formula & symmetry & case & method & remark & result \\
\hline
BaSr2ZrO5 & Immm & holes & HSE06 + spin-orbit coupling & - & peak τ-scaled power factor σS²/τ at 300 K 27 ×10¹⁰ W/(m K² s); peak τ-scaled power factor σS²/τ at 600 K 47 ×10¹⁰ W/(m K² s); peak τ-scaled power factor σS²/τ at 900 K 56 ×10¹⁰ W/(m K² s) \\
a-Si₀.₈₃B₀.₁₇O₀.₅₈₉N₀.₈₈₄ & - & - & r²SCAN+rVV10 & a learned potential made the glass; the cells have voids & specific heat capacity in the harmonic approximation at 500 K 0.995 kJ/(kg K); specific heat capacity in the harmonic approximation at 600 K 1.07 kJ/(kg K) \\